Calculated properties

| Compound | Space group | expt. | Functional | Result |
|---|---|---|---|---|
| CaFeNiP2 | I-4m2, tetragonal | - | r²SCAN | hull distance 3 meV per atom; energy of cohesion 4.47 eV/atom; density of states at the Fermi energy 0.36 per eV per atom; band value of the electronic specific heat coefficient 4.20 mJ/(mol K²); theoretical density 4.85 g/cm^3 |
| Ti2VIr2CuAl2 | P-4m2, tetragonal | - | r²SCAN | hull distance 0.0 meV per atom; energy of cohesion 5.74 eV/atom; density of states at the Fermi energy 0.23 per eV per atom; band value of the electronic specific heat coefficient 4.32 mJ/(mol K²); theoretical density 9.51 g/cm^3; DFT+SOC formation energy -0.814 eV/atom |
| InSe (indium monoselenide) | Pmmn, orthorhombic | InSe (rhombohedral, R3m): density = 5.53 g/cm³ | r2SCAN+rVV10 | hull distance 72 meV per atom; energy of cohesion 3.26 eV/atom; density of states at the Fermi energy 0.14 per eV per atom; band value of the electronic specific heat coefficient 0.64 mJ/(mol K²); theoretical density 5.87 g/cm^3 |
| HfRuSi | Ima2, orthorhombic | - | r²SCAN | hull distance 0.0 meV per atom; energy of cohesion 6.77 eV/atom; density of states at the Fermi energy 0.32 per eV per atom; band value of the electronic specific heat coefficient 2.28 mJ/(mol K²); theoretical density 11 g/cm^3; DFT+SOC formation energy -0.996 eV/atom |